Simulation summary

Q: What does r2SCAN meta-GGA give for Rh4PdZn5 [P4/mmm]?
A: The abs. cross section per particle volume (small sphere in water, 400–700 nm) is 20 μm²/μm³ and the abs. cross section per particle volume (small sphere in water, 700–1350 nm) is 7.2 μm²/μm³.

Task: estimate the r2SCAN meta-GGA result for tetragonal Mg₂Pt₅GaB₂ [P4/mbm, #127].
Answer: abs. cross section per particle volume (small sphere in water, 400–700 nm) 17 μm²/μm³ and abs. cross section per particle volume (small sphere in water, 700–1350 nm) 5.8 μm²/μm³

Q: What does r2SCAN meta-GGA give for Ca7Ag3N2 [Cmmm]?
A: The abs. cross section per particle volume (small sphere in water, 400–700 nm) is 23 μm²/μm³ and the abs. cross section per particle volume (small sphere in water, 700–1350 nm) is 21 μm²/μm³.

Task: estimate the r2SCAN meta-GGA result for tetragonal Ba₂Pt₃CuGa₄ [P4̄m2, #115].
Answer: abs. cross section per particle volume (small sphere in water, 400–700 nm) 25 μm²/μm³ and abs. cross section per particle volume (small sphere in water, 700–1350 nm) 5.4 μm²/μm³

Task: estimate the r2SCAN meta-GGA result for hexagonal Ti₃SiN₂ [P6₃/mmc, #194].
Answer: abs. cross section per particle volume (small sphere in water, 400–700 nm) 19 μm²/μm³ and abs. cross section per particle volume (small sphere in water, 700–1350 nm) 2.7 μm²/μm³

Q: What does r2SCAN meta-GGA give for YZr3Rh4 [R-3m]?
A: The abs. cross section per particle volume (small sphere in water, 400–700 nm) is 16 μm²/μm³ and the abs. cross section per particle volume (small sphere in water, 700–1350 nm) is 5.2 μm²/μm³.

Q: What does r2SCAN+rVV10 give for monoclinic KTl₂RuBr₈ [P2/m, #10]?
A: The abs. cross section per particle volume (small sphere in water, 400–700 nm) is 9.3 μm²/μm³ and the abs. cross section per particle volume (small sphere in water, 700–1350 nm) is 10 μm²/μm³.

Q: What does r2SCAN meta-GGA give for tetragonal Pd₂Cu₃ [P4/mmm, #123]?
A: The abs. cross section per particle volume (small sphere in water, 400–700 nm) is 20 μm²/μm³ and the abs. cross section per particle volume (small sphere in water, 700–1350 nm) is 4.4 μm²/μm³.

Task: estimate the r2SCAN meta-GGA result for tetragonal LaRhSn₅ [P4/mmm, #123].
Answer: abs. cross section per particle volume (small sphere in water, 400–700 nm) 12 μm²/μm³ and abs. cross section per particle volume (small sphere in water, 700–1350 nm) 3.5 μm²/μm³

Q: What does r2SCAN+rVV10 give for orthorhombic BaSrCuTe₃ [Cmcm, #63]?
A: The abs. cross section per particle volume (small sphere in water, 400–700 nm) is 2.4 μm²/μm³ and the abs. cross section per particle volume (small sphere in water, 700–1350 nm) is 14 μm²/μm³.

Q: What does r2SCAN meta-GGA give for tetragonal BaZn₂Al₂ [I4/mmm, #139]?
A: The abs. cross section per particle volume (small sphere in water, 400–700 nm) is 15 μm²/μm³ and the abs. cross section per particle volume (small sphere in water, 700–1350 nm) is 7.4 μm²/μm³.

Q: What does r2SCAN meta-GGA give for orthorhombic ordered W₀.₂₅Mo₀.₇₅B [Imm2, #44]?
A: The abs. cross section per particle volume (small sphere in water, 400–700 nm) is 14 μm²/μm³ and the abs. cross section per particle volume (small sphere in water, 700–1350 nm) is 3.6 μm²/μm³.

Task: estimate the r2SCAN meta-GGA result for tetragonal Zr₅MnRu₄ [P4/mmm, #123].
Answer: abs. cross section per particle volume (small sphere in water, 400–700 nm) 11 μm²/μm³ and abs. cross section per particle volume (small sphere in water, 700–1350 nm) 4.7 μm²/μm³

Task: estimate the r2SCAN meta-GGA result for rhombohedral ordered Sr₀.₇₅Ca₀.₂₅Mg₂ [R3m, #160].
Answer: abs. cross section per particle volume (small sphere in water, 400–700 nm) 35 μm²/μm³ and abs. cross section per particle volume (small sphere in water, 700–1350 nm) 2.8 μm²/μm³

Q: What does r2SCAN meta-GGA give for Ti4AuGeN2 [P-6m2]?
A: The abs. cross section per particle volume (small sphere in water, 400–700 nm) is 16 μm²/μm³ and the abs. cross section per particle volume (small sphere in water, 700–1350 nm) is 4.7 μm²/μm³.

Q: What does r2SCAN meta-GGA give for La6Ir2In [C2/m]?
A: The abs. cross section per particle volume (small sphere in water, 400–700 nm) is 17 μm²/μm³ and the abs. cross section per particle volume (small sphere in water, 700–1350 nm) is 4.8 μm²/μm³.

Q: What does r2SCAN meta-GGA give for orthorhombic La₂Rh₄Sn₃ [Cmce, #64]?
A: The abs. cross section per particle volume (small sphere in water, 400–700 nm) is 16 μm²/μm³ and the abs. cross section per particle volume (small sphere in water, 700–1350 nm) is 5.8 μm²/μm³.

Q: What does r2SCAN meta-GGA give for RhB [P63/mmc]?
A: The abs. cross section per particle volume (small sphere in water, 400–700 nm) is 10 μm²/μm³ and the abs. cross section per particle volume (small sphere in water, 700–1350 nm) is 5.5 μm²/μm³.

Task: estimate the r2SCAN meta-GGA result for Y2Mg3Ga4 [Cmce].
Answer: abs. cross section per particle volume (small sphere in water, 400–700 nm) 13 μm²/μm³ and abs. cross section per particle volume (small sphere in water, 700–1350 nm) 4.0 μm²/μm³

Task: estimate the r2SCAN meta-GGA result for NbWRhIr [I-4m2].
Answer: abs. cross section per particle volume (small sphere in water, 400–700 nm) 8.4 μm²/μm³ and abs. cross section per particle volume (small sphere in water, 700–1350 nm) 5.3 μm²/μm³

Q: What does r2SCAN meta-GGA give for SrAuIn2 [Cmcm]?
A: The abs. cross section per particle volume (small sphere in water, 400–700 nm) is 14 μm²/μm³ and the abs. cross section per particle volume (small sphere in water, 700–1350 nm) is 5.8 μm²/μm³.

Task: estimate the r2SCAN meta-GGA result for MnFe3Co4 [Im-3m].
Answer: abs. cross section per particle volume (small sphere in water, 400–700 nm) 12 μm²/μm³ and abs. cross section per particle volume (small sphere in water, 700–1350 nm) 5.2 μm²/μm³

Task: estimate the r2SCAN meta-GGA result for Ti2NbC [C2/m].
Answer: abs. cross section per particle volume (small sphere in water, 400–700 nm) 13 μm²/μm³ and abs. cross section per particle volume (small sphere in water, 700–1350 nm) 5.6 μm²/μm³

Q: What does r2SCAN meta-GGA give for orthorhombic VFePd₄ [Pmmm, #47]?
A: The abs. cross section per particle volume (small sphere in water, 400–700 nm) is 9.9 μm²/μm³ and the abs. cross section per particle volume (small sphere in water, 700–1350 nm) is 3.4 μm²/μm³.